Calculated properties

According to r2SCAN, Ba2Pd6SnAs in R-3m has a Re ε$_{r}$ at 633 nm wavelength of 1.5 and an imaginary dielectric function ε$_{2}$(633 nm) of 15.
According to r²SCAN+rVV10, Ag$_{2}$CuSbTe$_{4}$ in I$\bar{4}$2m, #121 has a Re ε$_{r}$ at 633 nm wavelength of 6.4 and an imaginary dielectric function ε$_{2}$(633 nm) of 6.2.
At the r2SCAN level, CoHfNiZr in F$\bar{4}$3m, #216 shows a Re ε$_{r}$ at 633 nm wavelength of 0.01 and an imaginary dielectric function ε$_{2}$(633 nm) of 17.
At the r2SCAN level, Ag2AuAl in P4/nmm shows a Re ε$_{r}$ at 633 nm wavelength of -15 and an imaginary dielectric function ε$_{2}$(633 nm) of 17.
According to r²SCAN+rVV10, PdSr$_{3}$ in Cmcm, #63 has a Re ε$_{r}$ at 633 nm wavelength of -7.1 and an imaginary dielectric function ε$_{2}$(633 nm) of 7.3.
According to r2SCAN, Cu$_{2}$Zn$_{9}$Zr in I4$_{1}$/amd, #141 has a Re ε$_{r}$ at 633 nm wavelength of -0.22 and an imaginary dielectric function ε$_{2}$(633 nm) of 28.
According to r2SCAN, Sr3Cu11 in Immm has a Re ε$_{r}$ at 633 nm wavelength of -8.5 and an imaginary dielectric function ε$_{2}$(633 nm) of 11.
According to r2SCAN, HfVFe in Imma has a Re ε$_{r}$ at 633 nm wavelength of -2.4 and an imaginary dielectric function ε$_{2}$(633 nm) of 34.
According to r2SCAN, Cu$_{3}$Pd$_{2}$Pt in Cmmm, #65 has a Re ε$_{r}$ at 633 nm wavelength of -9.1 and an imaginary dielectric function ε$_{2}$(633 nm) of 16.
According to r2SCAN, Ag$_{2}$Au$_{3}$Pd in P2$_{1}$/m, #11 has a Re ε$_{r}$ at 633 nm wavelength of -9.1 and an imaginary dielectric function ε$_{2}$(633 nm) of 11.
At the r2SCAN level, CoY$_{2}$Zn in P4/mmm, #123 shows a Re ε$_{r}$ at 633 nm wavelength of 1.6 and an imaginary dielectric function ε$_{2}$(633 nm) of 14.
According to r2SCAN, SrIn4Sn in P6/mmm has a Re ε$_{r}$ at 633 nm wavelength of -29 and an imaginary dielectric function ε$_{2}$(633 nm) of 27.
At the r2SCAN level, Sc6Sn2CO in Fm-3m shows a Re ε$_{r}$ at 633 nm wavelength of 1.6 and an imaginary dielectric function ε$_{2}$(633 nm) of 7.6.
At the r2SCAN level, Al$_{8}$C$_{7}$Zr in R$\bar{3}$m, #166 shows a Re ε$_{r}$ at 633 nm wavelength of 10 and an imaginary dielectric function ε$_{2}$(633 nm) of 4.4.
At the r2SCAN level, Au2SnSb in P4/mmm shows a Re ε$_{r}$ at 633 nm wavelength of -25 and an imaginary dielectric function ε$_{2}$(633 nm) of 26.
According to r2SCAN, AlRh$_{4}$Zn$_{2}$Zr in P4/mmm, #123 has a Re ε$_{r}$ at 633 nm wavelength of 8.9 and an imaginary dielectric function ε$_{2}$(633 nm) of 19.
At the r2SCAN level, AgMgP in P6$_{3}$/mmc, #194 shows a Re ε$_{r}$ at 633 nm wavelength of 19 and an imaginary dielectric function ε$_{2}$(633 nm) of 15.
According to r2SCAN, CuIn$_{4}$Zr$_{5}$ in P4/mmm, #123 has a Re ε$_{r}$ at 633 nm wavelength of 2.2 and an imaginary dielectric function ε$_{2}$(633 nm) of 16.
At the r2SCAN level, AlMnZr in Imma, #74 shows a Re ε$_{r}$ at 633 nm wavelength of -2.2 and an imaginary dielectric function ε$_{2}$(633 nm) of 18.
At the r2SCAN level, AgAl$_{6}$Ca in P4/mmm, #123 shows a Re ε$_{r}$ at 633 nm wavelength of 11 and an imaginary dielectric function ε$_{2}$(633 nm) of 35.
At the r2SCAN level, Ag$_{8}$AuPt$_{2}$ in C2/m, #12 shows a Re ε$_{r}$ at 633 nm wavelength of -11 and an imaginary dielectric function ε$_{2}$(633 nm) of 12.
According to r2SCAN, AlHfRu$_{2}$ in P4/mmm, #123 has a Re ε$_{r}$ at 633 nm wavelength of 13 and an imaginary dielectric function ε$_{2}$(633 nm) of 12.
According to r2SCAN, Al$_{3}$Sc$_{4}$Sn in Pmm2, #25 has a Re ε$_{r}$ at 633 nm wavelength of 0.59 and an imaginary dielectric function ε$_{2}$(633 nm) of 14.
According to r2SCAN, PRh$_{12}$Zr$_{4}$ in Im$\bar{3}$m, #229 has a Re ε$_{r}$ at 633 nm wavelength of 16 and an imaginary dielectric function ε$_{2}$(633 nm) of 27.